We ran SevenNet-l3i5 (machine-learned potential) on HgPdTl$_{2}$F$_{6}$ [No. 12] and found that its cell volume (20 atoms) is 370.6 Å³.

We ran MACE-MPA-0 (machine-learned potential) on Fe$_{2}$Sr$_{2}$OS$_{2}$Cl$_{2}$ [No. 139] and found that its unit cell volume (Z = 2) is 374.0 Å³ and its volume per atom is 20.78 Å³.

We ran PET-OMat-S (machine-learned potential) on Rh5Sn [Cmmm] and found that its unit cell volume is 180.3 Å³, its number of atoms in the cell is 12 and its volume per atom is 15.02 Å³.

We ran DFT-r2SCAN on In$_{4}$Rh$_{5}$Ti [No. 123] and found that its unit cell volume is 161.4 Å³ and its number of formula units Z is 1.

We ran DFT-r2SCAN on FeWGe [No. 216] and found that its unit cell volume (Z = 4) is 174.6 Å³.

We ran PET-OMat-S (machine-learned potential) on V$_{2}$CuSe$_{4}$ [No. 12] and found that its volume of the unit cell is 256.2 Å³, its number of atoms in the cell is 14 and its volume per atom is 18.30 Å³.

We ran DFT-r2SCAN on Ca2PdZrO6 [P21/c] and found that its conventional cell volume (20 atoms) is 242.2 Å³.

We ran DFT-r2SCAN on CoTiB$_{3}$ [No. 63] and found that its unit cell volume (Z = 4) is 163.2 Å³.

When (C$_{4}$H$_{8}$O$_{2}$)(Br$_{2}$) [No. 12] is calculated with vdW-DF2, the unit cell volume is 376.0 Å³ and the number of atoms in the cell is 32.

We ran DFT-r2SCAN on ReW [No. 38] and found that its unit cell volume (Z = 30) is 928.8 Å³ and its volume per atom is 15.48 Å³.

When Ga$_{4}$IrRhSc$_{2}$ [No. 38] is calculated with DFT-r2SCAN, the volume of the conventional unit cell is 265.6 Å³ and the number of formula units Z is 2.

When SnCuIn$_{2}$ [No. 12] is calculated with DFT-PBEsol, the cell volume is 174.2 Å³ and the number of formula units Z is 2.

We ran HSEsol on CdTl$_{4}$F$_{6}$ [No. 139] and found that its unit cell volume is 431.0 Å³ and its number of atoms in the cell is 22.

We ran PBE0 on SnZrS$_{3}$ [No. 62] and found that its unit cell volume (20 atoms) is 505.6 Å³.

We ran DFT-r2SCAN on Co3Cu [Pm-3m] and found that its volume of the unit cell (Z = 1) is 44.12 Å³ and its volume per atom is 11.03 Å³.

We ran DFT-PBE on Ga$_{3}$Pt$_{2}$ [No. 164] and found that its unit-cell volume is 85.09 Å³ and its number of atoms in the cell is 5.

When GaBiO$_{3}$ [No. 1] is calculated with DFT-r2SCAN, the cell volume (15 atoms) is 195.6 Å³.

We ran DFT (LDA) on RbKO [F-43m] and found that its volume of the conventional unit cell (Z = 4) is 257.0 Å³.

We ran DFT-r2SCAN on TiV2C2 [Immm] and found that its unit cell volume (Z = 2) is 110.5 Å³.

We ran DFT-PBEsol on ZnNdAsO [No. 166] and found that its unit cell volume (hexagonal axes, Z = 6) is 439.2 Å³ and its volume per atom is 18.30 Å³.

When B2 BaSe is calculated with DFT-PBEsol, the volume of the unit cell is 60.51 Å³ and the number of formula units Z is 1.

When In$_{2}$Zn$_{5}$S$_{8}$ [No. 119] is calculated with DFT-r2SCAN, the unit cell volume (Z = 2) is 648.1 Å³ and the volume per atom is 21.60 Å³.

When Ba2SnMo2N4 [P-1] is calculated with DFT-r2SCAN, the unit cell volume (72 atoms) is 1498 Å³.

We ran PET-OMAD-S (machine-learned potential) on Al2PAs [Cm] and found that its unit cell volume is 518.9 Å³, its number of formula units Z is 6 and its volume per atom is 21.62 Å³.